Simulation summary

| crystal | symmetry | method | result |
|---|---|---|---|
| SnHfGe2Si2N8 | Pm, #6 | DFT-PBE | unit cell volume (Z = 1) 186.7 Å³ |
| BaSrCo2Ga2Sn4 | Amm2 | r2SCAN+rVV10 | unit cell volume 457.8 Å³; number of formula units Z 2; volume per atom 22.89 Å³ |
| SnGeSb2Te5 | Cm | DFT-PBE | volume of the unit cell 600.2 Å³; number of formula units Z 2 |
| Zr2TiCu | P4/mmm | DFT (LDA) | volume of the conventional unit cell (4 atoms) 70.16 Å³ |
| NaGaSn2S6 | I-42d | DFT-r2SCAN | unit cell volume 1092 Å³; number of atoms in the cell 40 |
| AuBe5-type Cu5Lu | - | DFT-r2SCAN | unit cell volume 329.2 Å³; number of formula units Z 4; volume per atom 13.72 Å³ |
| Dy4Te3S4 | C2/m, #12 | r2SCAN+rVV10 | unit cell volume (Z = 2) 599.5 Å³ |
| Nd6Mn4Pt12Pd intermetallic | I4/mmm, #139 | DFT-PBE | conventional cell volume (Z = 2) 918.6 Å³ |